intermetallic Ti₂WFe in P4/mmm / r²SCAN + SOC / mL(Fe) with spins along the c direction: 0.052 μB / iron orbital moment m_orb for S ∥ a: 0.070 μB
intermetallic NbMo₂Fe₉ in R3̄m / r²SCAN + SOC / mL(Nb) with spins along the c direction: -0.024 μB / niobium orbital moment m_orb for S ∥ a: -0.008 μB
intermetallic Sc₄CoRh₂Au in R3̄m / r²SCAN + SOC / mL(Co) with spins along the c direction: 0.051 μB / cobalt orbital moment m_orb for S ∥ a: 0.049 μB
intermetallic Ni₂Pt₈Cu in C2/m / r²SCAN + SOC / orbital magnetic moment of copper with spins along the b axis: -0.007 μB
MnRhIrGa in F-43m / r²SCAN + SOC / orbital magnetic moment of rhodium with spins along [1 1̄ 1]: -0.015 μB / orbital magnetic moment of iridium with spins along [1 1̄ 1]: -0.033 μB / orbital magnetic moment of rhodium with spins along [110]: 0.001 μB / orbital magnetic moment of iridium with spins along [110]: -0.005 μB
AgNi6S8 in R-3 / r²SCAN + SOC / mL(Ni) with spins along the c direction: 0.016 μB
intermetallic VPt₉Zn₂ in P4/mmm / r²SCAN + SOC / mL(V) with spins along the c direction: 0.044 μB / vanadium orbital moment m_orb for S ∥ a: 0.066 μB
vanadium telluride (VTe₄) in P4/nbm / r²SCAN + SOC / mL(V) with spins along the c direction: -0.025 μB
barium nickel ruthenium arsenide (BaNiRuAs₂) in I4̄m2 / r²SCAN + SOC / nickel orbital moment m_orb for S ∥ a: 0.005 μB / ruthenium orbital moment m_orb for S ∥ a: -0.002 μB
kalininite (zinc thiochromite) / r²SCAN + SOC / chromium orbital moment m_orb for S ∥ a: -0.019 μB
intermetallic NbCo₅ in F4̄3m / r²SCAN + SOC / niobium orbital moment m_orb for S ∥ a: -0.014 μB
intermetallic Co₃NiPt₄ in I4/mmm / r²SCAN + SOC / mL(Ni) with spins along the c direction: 0.039 μB
intermetallic Y₃FeIn₂Al₃ in P6̄2m / r²SCAN + SOC / mL(Y) with spins along the c direction: -0.001 μB / mL(Fe) with spins along the c direction: 0.059 μB
intermetallic Ni₅Rh₂Pt₂ in C2/m / r²SCAN + SOC / orbital magnetic moment of rhodium with spins along the b axis: 0.052 μB / orbital magnetic moment of platinum with spins along the b axis: 0.097 μB / orbital magnetic moment of rhodium with spins along [302]: 0.032 μB / orbital magnetic moment of platinum with spins along [302]: 0.099 μB
V2Ir3Pt in Cmmm / r²SCAN + SOC / mL(V) with spins along the c direction: 0.021 μB / orbital magnetic moment of vanadium with spins along the b axis: 0.002 μB
strontium cobalt tungsten oxide (SrCoWO₆) in C2 / r²SCAN + SOC / Co orbital magnetic moment (spin quantization axis along [−0.82 0 1]): 0.011 μB / Co orbital magnetic moment (spin quantization axis along [1 0 0.73]): 0.028 μB